DFT results

SnU2Rb2Te6 (C2/m) was studied in r2SCAN+rVV10, where its field gradient Vzz (Rb) equals -2.84 ×10²¹ V/m², its field gradient's asymmetry (Rb) equals 0.30, its quadrupole coupling size (Rb) equals 9.17 MHz, its highest NQR line (Rb) equals 4.65 MHz, its field gradient Vzz (Sn) equals -3.21 ×10²¹ V/m² and its field gradient's asymmetry (Sn) equals 0.14. Within DFT (r2SCAN), AuIr2Mg3Y3 (P-62m) is found to have a nearest neighbours (Mg–Au) of 2.74 Å, a nearest neighbours (Mg–Ir) of 2.80 Å and a nearest neighbours (Y–Ir) of 2.99 Å.